Calculated properties

Sc2NiPd (P4/mmm)
functional: r2SCAN
shear modulus: 44.2 GPa
Young's modulus: 118 GPa
Poisson ratio: 0.33
density: 6.30 g/cm³
hydrostatic bulk modulus: 119 GPa
universal anisotropy index: 0.03